First-principles data

compound  symmetry  theory  result
Sn3NiBa  I4mm  PET-OMat-S (machine-learned potential)  unit-cell volume 261.8 Å³; number of atoms in the cell 10
IrSr3C3P2N  Pm  PET-OMat-S (machine-learned potential)  conventional cell volume (Z = 2) 438.8 Å³
NbIrSn  P-62m  DFT (r2SCAN)  unit cell volume 165.0 Å³; number of formula units Z 3
Bi5Au2Sr4  P2/m  r2SCAN+rVV10  cell volume V 342.0 Å³; number of atoms in the cell 11
Hf2Ta3VC6  C2/m  DFT-PBEsol  conventional cell volume 264.5 Å³; number of atoms in the cell 24
W8Ba7KO32  I-4  DFT (r2SCAN)  unit cell volume (Z = 2) 1615 Å³
ulexite (NaCaB5O6(OH)6·5H2O)  -  BLYP  unit-cell volume (80 atoms) 729.6 Å³
SnAu4Sr  F-43m  BEEF-vdW  unit cell volume 549.5 Å³; number of formula units Z 4
MgSrBaTeO6  Cm  SevenNet-0 (machine-learned potential)  unit cell volume (Z = 2) 269.2 Å³
Cr4W2GeSi  P4/mmm  r2SCAN+rVV10  unit cell volume 104.5 Å³; number of formula units Z 1
Tl5F3Br2  C2/m  DFT (r2SCAN)  volume of the conventional unit cell (Z = 2) 573.0 Å³
CdSnO3  R3m  MACE-MPA-0 (machine-learned potential)  unit cell volume (hexagonal axes, 15 atoms) 208.8 Å³
TiCrCSi  R3m  DFT (r2SCAN)  conventional cell volume (hexagonal axes, 12 atoms) 142.2 Å³
Ru2Ni5  C2/c  DFT (r2SCAN)  unit cell volume (Z = 4) 320.9 Å³
InAl7N2P6  Pmm2  r2SCAN-L  unit cell volume 287.8 Å³; number of formula units Z 1; volume per atom 17.99 Å³
In4Se3S  R3m  HSE06+D3(BJ)  cell volume V (hexagonal axes) 657.4 Å³; number of formula units Z 3